DFT results

| Crystal | Symmetry | Theory | Result |
|---|---|---|---|
| rock salt BaO | - | LDA | cell volume V (Z = 4) 160.5 Å³; volume per atom 20.06 Å³ |
| Cs2MgH4 | I4/mmm | r2SCAN | unit-cell volume 273.5 Å³; number of atoms in the cell 14 |
| VTaO4 | No. 65 | PBE | unit cell volume (12 atoms) 135.4 Å³; volume per atom 11.29 Å³ |
| alpha-WSi2 | - | PBEsol | unit cell volume 80.47 Å³; number of atoms in the cell 6 |